Calculated properties

L21 GaVNi2 by PBE → conventional cell volume 195.8 Å³, number of atoms in the cell 16, volume per atom 12.24 Å³
Si3Ge7 (space group R3m) by GAM → volume of the unit cell (hexagonal axes) 694.7 Å³, number of atoms in the cell 30
ScLaZnO4 (space group I4mm, tetragonal) by SevenNet-l3i5+D3(BJ) (machine-learned potential) → cell volume V 175.5 Å³, number of formula units Z 2, volume per atom 12.53 Å³
Mg2Cu3SbO6 (space group R-3c, rhombohedral) by HSE06 → cell volume V (hexagonal axes, Z = 6) 859.7 Å³, volume per atom 11.94 Å³
Sr2As (space group I4/mmm, tetragonal) by PBEsol → unit-cell volume 378.4 Å³, number of formula units Z 4, volume per atom 31.54 Å³
Sn2Cu4Ti3 (space group P-62m, hexagonal) by PBEsol → volume of the unit cell (Z = 1) 140.0 Å³, volume per atom 15.56 Å³
BiBaSeS (space group R3m, rhombohedral) by WC → volume of the conventional unit cell (hexagonal axes, 12 atoms) 356.6 Å³, volume per atom 29.72 Å³
Sr4ZnCdSi4O2S12 (space group P-4) by HSE06 → unit cell volume (24 atoms) 555.1 Å³
pyrite-type iron ditelluride by PBE → unit cell volume (12 atoms) 247.4 Å³
MoV2Si5C8 (space group R3m, rhombohedral) by PET-OMAD-S (machine-learned potential) → unit cell volume (hexagonal axes) 521.9 Å³, number of atoms in the cell 48, volume per atom 10.87 Å³
GaRu2Hf (space group Immm, orthorhombic) by r2SCAN → unit cell volume (Z = 2) 121.2 Å³
Rb5GdMo4O16 (space group P2/m) by PBE+U → cell volume (Z = 1) 491.4 Å³
ordered Mo0.875W0.125 (space group Im-3m, cubic) by SCAN → unit cell volume 248.9 Å³, number of atoms in the cell 16
YInAl2O6 (space group R32) by PBE → cell volume (hexagonal axes, Z = 3) 309.6 Å³, volume per atom 10.32 Å³
CuSrP (space group P63/mmc, hexagonal) by optB88-vdW → unit cell volume 126.2 Å³, number of formula units Z 2, volume per atom 21.04 Å³
ordered Ta1.5Nb0.5Ru (space group P-1, triclinic) by PBEsol → volume of the unit cell 194.7 Å³, number of atoms in the cell 12